Simulation summary

Q: What does r2SCAN+rVV10 give for Sr2Al7GaS14 (P1)?
A: The mixing energy relative to SrGa4S7 and SrAl4S7 in the C2/c structure is -0.114 meV atom⁻¹.